D019 MoIr3 by PBEsol → enthalpy of formation -0.36 eV atom⁻¹
TiPtGe in P4/nmm by SCAN (remark: doubtful: it includes the strain energy of another functional's geometry) → enthalpy of formation -0.78 eV atom⁻¹
triclinic C32H40N2S2 in P-1, triclinic by r²SCAN+rVV10 → enthalpy of formation -0.08 eV atom⁻¹
Hf3AuC in Pm-3m by r2SCAN → enthalpy of formation -0.66 eV atom⁻¹